[r²SCAN] orthorhombic TlPO4 in Cmcm: high-frequency relative permittivity = 3.66, index of refraction (n) = 1.91, birefringence magnitude = 0.073, below-gap reflectance = 0.098, electronic polarizability = 8.84 Å³ per formula unit, maximum polar LO phonon wavenumber = 1139 cm-1
[r²SCAN] tetragonal MnPd6Sn in P4/mmm: occupation n_5p per Sn atom = 2.4, Sn 5p-band center vs. E_F (occupied states) = -4.27 eV
[r2SCAN + spin-orbit coupling] Pd3P2Se6S2 in P-3m1 (remark: The undoped crystal's own electrons and holes change the coefficient by 10 μV/K or more up to 10¹⁸ per cm³ at 900 K, and the second set's often at heavier doping and lower temperature too. Those values hang on the gap, and on giving electrons and holes the same relaxation time. r2SCAN usually makes a gap too narrow. HSE06 gives these bands a gap of 2.07 eV): n_i at 900 K = 5.8e+16 per cm³
[r²SCAN] Ca5Fe6O14 in Cmc21: V/N = 13.8 Å3/atom
[r²SCAN] hexagonal Y3Mg3Ir2Pt in P-62m: spectral width of the hyperbolic regime = 0.00 eV, average interband ε₂ between 800 and 2500 nm = 42
[r²SCAN] tetragonal La2Pt4AgP3 in P-4m2: mean Bader charge on lanthanum atoms = 1.69 e, mean Bader charge on platinum atoms = -0.67 e, mean Bader charge on silver atoms = 0.02 e, mean Bader charge on phosphorus atoms = -0.24 e
[PBEsol+DMFT] Ge2Cu3ZnO6 in P4mm, on the lattice of Ge2Sn3ZnO6: largest paramagnetic-state d-shell local moment at long times = 0.827 μ_B, largest instantaneous d-shell magnetic moment = 0.933 μ_B
[r2SCAN with HSE06 band edges] Ba2Ca(BO3)2 in C2/m, Li on Ca's site (remark: further charges may be stable): emission linewidth at 300 K for electron capture by the 0 charge state = 0.78 eV
[r²SCAN] orthorhombic Y3Pd2Au in Cmmm: imaginary part of the interband dielectric function at 0.5 eV = 33, imaginary part of the interband dielectric function at 0.75 eV = 11, imaginary part of the interband dielectric function at 1 eV = 8.0, imaginary part of the interband dielectric function at 1.25 eV = 8.2, imaginary part of the interband dielectric function at 1.5 eV = 7.0, imaginary part of the interband dielectric function at 2 eV = 7.7
[HSE06] monoclinic K6HBr5 in C2/m: theoretical bandgap energy = 4.81 eV
[HSE06] trigonal Cs2TbYS4 in P-3m1 (remark: 4f levels left out): theoretical E_g^dir = 3.75 eV
[r²SCAN] monoclinic Ca2Ir2Sn2B in C2/m, Mössbauer signal from 119Sn nuclei: Sn IS vs. CaSnO3 or SnO2 = 1.79 mm/s, quadrupolar splitting for Sn = -1.32 mm/s, EFG tensor eigenvalue V_zz for Sn = 14.7 ×10²¹ V/m², η_Q(Sn) = 0.72
[HSE06] K2NiF4-type SrLaCoO4 in I4mm: theoretical E_g^dir = 2.98 eV, theoretical E_g^SOC = 2.71 eV
[r²SCAN] La/AlGaN2(000-1) interface: interfacial energy = -0.87 J m-2
[r2SCAN+rVV10 with HSE06 band edges] single-layer GeS on a TaSe2 electrode (remark: this method failed a lab check: a barrier's change between two contacts, against spectra): n-SBH = 2.128 eV, p-SBH = 0.272 eV
[HSE06] (100)-oriented monoclinic BaAg2SiSe2Te2 surface in C2, film thickness 14.7 Å (remark: doubtful: the cells may differ in a second way, such as a distortion that only some of them made, so their differences needn't come from the stated change): theoretical E_g^dir = 1.935 eV
[PBEsol+SOC] orthorhombic MnPt2 in Immm (remark: not the ground state): theoretical bandgap energy = 0.00 eV
[r2SCAN+rVV10] C5H5CuN4 in Pca21: E above hull = 196 meV/atom, cohesive energy of the solid = 4.89 eV/atom, crystal density = 2.02 g/cm^3
[r2SCAN shifted to the HSE06 gap] double perovskite Ba2DySbO6 (remark: 4f levels left out): refractive index in the long-wavelength limit = 1.93, high-frequency relative permittivity = 3.74, optical constant n at 589 nm = 1.96, V_d = 46, absorption threshold for vertical transitions at α = 1 μm⁻¹ = 6.18 eV, theoretical onset energy in excess of the band gap E_g = 0.54 eV
[r²SCAN] (110)-oriented L21 Ru2NbAl surface, terminated by Ru2NbAl over Ru2NbAl: mean of the two principal surface stresses (tension positive) = 3.5 N/m
[r²SCAN] hexagonal Ti4SiN3 in P6_3/mmc: theoretical bandgap energy = 0.00 eV
[HSE06] MgO in Fm-3m, Ga on Mg's site next to N on O's site (remark: Ga_Mg–N_O(+4) may not be converged): transition level (+4/+2) above E_v = 0.10 eV, transition level (+4/+2) below E_c = 6.44 eV
[r²SCAN] monoclinic Ag3In2Ga5 in C2/c: V/N = 19.6 Å3/atom
[AM05] delta′-Ti2N: density of states within about 0.4 eV of the Fermi energy = 0.467 states/eV per atom